DFT results

Formula	Symmetry	System	Functional	Remark	Result
Cd4Te3Se	R3m	-	r²SCAN and r²SCAN+rVV10	signs depend on the cell's orientation	ionic Pockels coefficient r33 0.13 pm/V; ionic Pockels coefficient r22 0.55 pm/V; ionic Pockels coefficient r13 -0.45 pm/V; ionic Pockels coefficient r51 -0.40 pm/V
Rb2Cs2OBr2	I4/mmm	-	HSE06	-	volume 41.7 Å3/atom
C13H9NOS	P21	-	r²SCAN+rVV10 shifted to the HSE06 gap	-	direct-transition absorption onset at α = 1 × 10⁴ cm⁻¹ 3.34 eV; calculated E_onset − E_g 0.05 eV; direct-transition absorption onset at α = 10 × 10⁴ cm⁻¹ 3.34 eV; absorption coefficient at 589 nm from direct transitions 0.00 per μm; ideal solar conversion efficiency of a 0.5 micron thick PV cell without phonon-assisted absorption 1.7 %
SrErF5	C2/c	-	r²SCAN	-	volume 13.3 Å3/atom
Ti2MnSb3	P63/mmc	-	r²SCAN	-	bulk modulus 77 GPa
Sc6SbAs2Se3	C2/m	-	r²SCAN	-	C11 172 GPa; C12 34.5 GPa; C13 36.7 GPa; C22 151 GPa; C23 64.3 GPa; C33 146 GPa
SrAu2Bi2	I4/mmm	-	r²SCAN+rVV10	-	D(E_F) 0.36 per eV per atom
AgInSe2	R3m	-	r²SCAN	-	density of states within about 0.2 eV of the Fermi energy 0.156 states/eV per atom; ⟨v_F⟩ 2.849 10⁵ m/s
MgZr2Al	P4/mmm	-	r²SCAN	-	magnitude of the Zr quadrupole coupling constant 3.33 MHz; highest nuclear quadrupole resonance frequency of zirconium 0.999 MHz; V_zz(Al) -2.75 ×10²¹ V/m²; quadrupole asymmetry parameter for aluminum 0.00; magnitude of the Al quadrupole coupling constant 9.76 MHz; highest nuclear quadrupole resonance frequency of aluminum 2.93 MHz
Sc5Ga2Al	I4/mcm	-	r²SCAN	-	n(Sc 3d) per atom summed over filled states 1.7; normalized first moment of the occupied Sc 3d projected density of states about E_F -1.34 eV; n(Ga 4s) per atom summed over filled states 1.2; normalized first moment of the occupied Ga 4s projected density of states about E_F -6.54 eV; n(Ga 4p) per atom summed over filled states 2.8; normalized first moment of the occupied Ga 4p projected density of states about E_F -2.04 eV
Ba3Rh(CN)3	P63/m	electrons in the conduction band	r²SCAN+SOC	The undoped crystal's own electrons and holes change the coefficient by 10 μV/K or more up to 10¹⁸ per cm³ at 600 K and up to 10¹⁹ at 900 K, and the second set's often at heavier doping and lower temperature too. Those values hang on the gap, and on giving electrons and holes the same relaxation time. r2SCAN usually makes a gap too narrow. HSE06 gives these bands a gap of 0.97 eV	600 K Seebeck coefficient when doped to 1e+18 carriers per cubic centimeter -363 μV/K; 600 K Seebeck coefficient when doped to 1e+19 carriers per cubic centimeter -353 μV/K; 600 K Seebeck coefficient when doped to 1e+20 carriers per cubic centimeter -172 μV/K; 600 K Seebeck coefficient when doped to 1e+21 carriers per cubic centimeter -40 μV/K
AgRh5Se8	F-43m	-	r²SCAN	-	mean Bader basin volume V_Bader of Ag 22.1 Å3; mean Bader basin volume V_Bader of Rh 16.8 Å3; mean Bader basin volume V_Bader of Se 22.5 Å3